Q: What does r2SCAN give for BCaClN₂Sr in P2₁/m?
A: The total spin moment is 0.00 μB per formula unit.

Task: estimate the r2SCAN result for MnNi₂Sb₂Sc in I-42d.
Answer: total spin moment per formula unit 4.11 μB

Task: estimate the r2SCAN+rVV10 result for NaOH in P21/c.
Answer: net moment per formula unit 0.00 μB

Q: What does r2SCAN give for CrAs (chromium monoarsenide) in P6₃/mmc?
A: The total magnetic moment per formula unit is 0.00 μB.

Q: What does r2SCAN+rVV10 give for CsGe2Br5 in P1?
A: The magnetic moment is 0.00 μB/formula unit.

Q: What does r2SCAN+U give for F₆NiPdRb₂ in Fm-3m?
A: The net moment is 0.00 μB/formula unit.

Q: What does r2SCAN give for Ac2CdO4 in P21/c?
A: The total magnetic moment per formula unit is 0.00 μB.

Task: estimate the HSE06 result for weberite-type NbNd₃O₇ in Cmcm (remark: 4f moments left out).
Answer: net magnetic moment 0.00 μB/formula unit